Simulation summary

Compound, Space group, Theory, Result
NbNiTi2, "P4/mmm, #123", HSE06, conventional cell volume (Z = 1) 61.51 Å³; volume per atom 15.38 Å³
GeSi4C5, I-4m2, PET-OMat-S (machine-learned potential), conventional cell volume 216.0 Å³; number of formula units Z 2
CoFe2Ni, "Pmma, #51", PBEsol, conventional cell volume 171.7 Å³; number of atoms in the cell 16
Ag2KRbTe2, "P-3m1, #164", B1WC, conventional cell volume 192.8 Å³; number of atoms in the cell 6
AlPt6Sn5, "P-62m, #189", r2SCAN, conventional cell volume 236.5 Å³; number of formula units Z 1
LiPt2, "Fd-3m, #227", r2SCAN, conventional cell volume 401.9 Å³; number of atoms in the cell 24
Ca3GeSe4, P4/mmm, MACE-MPA-0 (machine-learned potential), conventional cell volume 206.6 Å³; number of formula units Z 1
MgSe2Zn, "Pmma, #51", PET-MAD-S 1.6 (machine-learned potential), conventional cell volume (8 atoms) 180.7 Å³; volume per atom 22.59 Å³
tetragonal tungsten disilicide, -, PET-MAD-S 1.6 (machine-learned potential), conventional cell volume 79.98 Å³; number of atoms in the cell 6
BSn3Ti5, "P6_3/mcm, #193", r2SCAN, conventional cell volume 307.4 Å³; number of atoms in the cell 18; volume per atom 17.08 Å³
Ba3O12SrW2Zn2, "R3m, #160", r2SCAN, conventional cell volume (hexagonal axes) 792.0 Å³; number of formula units Z 3
Au2BaGaZn, "I-4m2, #119", vdW-DF-cx, conventional cell volume 223.5 Å³; number of formula units Z 2
Cl3HPu, "P-1, #2", r2SCAN+rVV10, conventional cell volume 464.2 Å³; number of atoms in the cell 20; volume per atom 23.21 Å³
Nb2Mo3, C2/m, r2SCAN, conventional cell volume 164.6 Å³; number of formula units Z 2
hexagonal tantalum disilicide, -, PBEsol, conventional cell volume 129.3 Å³; number of formula units Z 3
NiSbSe, "P2_13, #198", r2SCAN+rVV10, conventional cell volume (Z = 4) 223.9 Å³; volume per atom 18.66 Å³
Ba2H3In3Sn3Sr, "R3, #146", PBE0+SOC, "conventional cell volume (hexagonal axes, 36 atoms) 936.1 Å³; volume per atom 26.00 Å³"
La3N2Se, "P-3m1, #164", r2SCAN, conventional cell volume (6 atoms) 128.9 Å³
AlGa4InSb6, "P3m1, #156", vdW-DF2, conventional cell volume (Z = 1) 408.5 Å³; volume per atom 34.04 Å³
As3Ga5P2, "C2, #5", SevenNet-0 (machine-learned potential), conventional cell volume 449.6 Å³; number of formula units Z 2
AlBN2, "Pm, #6", r2SCAN, conventional cell volume (16 atoms) 155.4 Å³; volume per atom 9.710 Å³
AuInPd2, "P4/mmm, #123", SCAN+rVV10, conventional cell volume 64.90 Å³; number of formula units Z 1
CdHgSe2, "I-42d, #122", PBEsol, conventional cell volume 457.3 Å³; number of formula units Z 4
PbCdSe2, P4/nmm, HSE06, conventional cell volume 211.7 Å³; number of formula units Z 2; volume per atom 26.46 Å³
Hf2TiSiGe, Pmc21, r2SCAN, conventional cell volume (Z = 2) 175.0 Å³
C12H11CdN5O6, P-1, r2SCAN+rVV10, conventional cell volume (Z = 2) 716.1 Å³
LiLaPbP2, Pmmm, PBE, conventional cell volume (Z = 1) 110.9 Å³; volume per atom 22.18 Å³
Na3Pt2H9, P-3m1, r2SCAN, conventional cell volume (Z = 1) 140.0 Å³
ZrMo4, I4/m, r2SCAN, conventional cell volume 166.7 Å³; number of atoms in the cell 10; volume per atom 16.67 Å³
Br2Cs, "C2/m, #12", LDA, conventional cell volume (Z = 4) 475.8 Å³
OZr3, "P6_3/mmc, #194", r2SCAN, conventional cell volume 144.6 Å³; number of formula units Z 2
HgSe2Zn, "R3m, #160", HSE06, conventional cell volume (hexagonal axes) 314.9 Å³; number of atoms in the cell 12